Computed values

Formula  Space group  Case  Method  Result  observed
SrPd2Sn2  P21/m, No. 11  -  DFT-r2SCAN  E_hull 0.0 meV per atom; E_coh 4.05 eV/atom; DOS at E_F 0.48 per eV per atom; Sommerfeld parameter γ from the bare DOS at E_F 5.65 mJ/(mol K²); density 7.67 g/cm^3; SOC-corrected formation energy -0.743 eV/atom  -
Au(AsF6)2  P-1, No. 2  -  r²SCAN+rVV10  vibrational entropy S_vib at T = 50 K 52 J/(mol K); vibrational entropy S_vib at T = 100 K 126 J/(mol K); vibrational entropy S_vib at T = 200 K 256 J/(mol K); vibrational entropy S_vib at T = 298 K 363 J/(mol K); vibrational entropy S_vib at T = 600 K 590 J/(mol K); vibrational entropy S_vib at T = 1000 K 771 J/(mol K)  -
NiGaSi  F-43m, No. 216  element: Ni  r²SCAN, harmonic, at constant volume  constant-volume heat capacity at 298 K (r2SCAN, harmonic approximation) 67.8 J/(mol K)  -
ordered Ti0.5Zr0.5B2  P6/mmm, No. 191  -  PET-OMAD-S (machine-learned potential)  absolute entropy at 298.15 K 33.06 J/(mol K)  -
YZr2Rh  Immm  -  DFT-r2SCAN  E_hull 106 meV per atom; E_coh 5.63 eV/atom; DOS at E_F 0.72 per eV per atom; Sommerfeld parameter γ from the bare DOS at E_F 6.76 mJ/(mol K²); density 7.02 g/cm^3  -
InO (indium monoxide)  I4/mmm, No. 139  -  DFT-PBEsol  absolute entropy at 298.15 K 50.68 J/(mol K)  -
Ca5Si2N6  C2/m, No. 12  -  r²SCAN, harmonic  upper edge divided by lower edge of the lowest-frequency gap in the r2SCAN phonon spectrum (set to 1 without a gap) 1.02; r2SCAN ZPE 72.4 meV per atom; harmonic vibrational entropy at 298 K from r2SCAN 235 J/(mol K)  -
ordered CdTe0.5Se0.5  I-42d, No. 122  -  r²SCAN+rVV10  vibrational entropy S_vib at T = 50 K 19.4 J/(mol K); vibrational entropy S_vib at T = 100 K 41.6 J/(mol K); vibrational entropy S_vib at T = 200 K 71.8 J/(mol K); vibrational entropy S_vib at T = 298 K 90.8 J/(mol K); vibrational entropy S_vib at T = 600 K 125.2 J/(mol K); vibrational entropy S_vib at T = 1000 K 150.4 J/(mol K)  -
Y3RhPd2InSn2  Amm2  (010) surface, 6.6 Å film  PBEsol+DMFT  Sommerfeld coefficient 12.348 mJ/(mol K²)  -
NbW6Mo3  P21/m, No. 11  -  DFT-r2SCAN  E_hull 19 meV per atom; E_coh 7.14 eV/atom; DOS at E_F 0.40 per eV per atom; Sommerfeld parameter γ from the bare DOS at E_F 9.4 mJ/(mol K²); density 15.4 g/cm^3; SOC-corrected formation energy -0.017 eV/atom  -
rock salt lanthanum monoselenide (LaSe)  -  -  r²SCAN, harmonic  harmonic vibrational entropy at 298 K from r2SCAN 81.6 J/(mol K); frequency of the top phonon branch at Γ at the r2SCAN level, ignoring LO-TO splitting 180 cm-1; frequency of the leading phonon instability in r²SCAN (negative, 0 if no mode is unstable) 0 cm-1; lowest optical phonon frequency ω_opt(Γ) in r2SCAN (< 0 if imaginary) 180 cm-1; avg. phonon freq. (DFT, r2SCAN) 121 cm-1; r2SCAN ZPE 22.5 meV per atom  standard entropy = 19.4 cal/(mol K) (298 K)
double perovskite Sr2EuRuO6  -  -  DFT-r2SCAN  vibrational entropy S_vib at T = 50 K 19 J/(mol K); vibrational entropy S_vib at T = 100 K 68 J/(mol K); vibrational entropy S_vib at T = 200 K 163 J/(mol K); vibrational entropy S_vib at T = 298 K 239 J/(mol K); vibrational entropy S_vib at T = 600 K 395 J/(mol K); vibrational entropy S_vib at T = 1000 K 518 J/(mol K)  -